DFT results

Within r²SCAN, K₂PdO₃ (No. 193) is found to have a unit cell volume of 175.1 Å³ and a number of formula units Z of 2.